Simulation summary

| Crystal | Symmetry | Method | Calculated band gap indirectness (E_dir − Eg) from the optimally tuned hybrid [eV] |
|---|---|---|---|
| monoclinic arsenic selenide | - | an optimally tuned hybrid (PBE-based, with a spin-orbit correction) | 0.25 |
| double perovskite barium indium tantalate | - | an optimally tuned hybrid (PBE-based, with a spin-orbit correction) | 0.00 |
| HgBe2Se3 | C2221 | an optimally tuned hybrid (PBE-based, with a spin-orbit correction) | 0.00 |
| Lu₂BaS₄ | No. 62 | an optimally tuned hybrid (PBE-based, with a spin-orbit correction) | 0.00 |
| ZnLaCsTe₃ | No. 63 | an optimally tuned hybrid (PBE-based, with a spin-orbit correction) | 0.06 |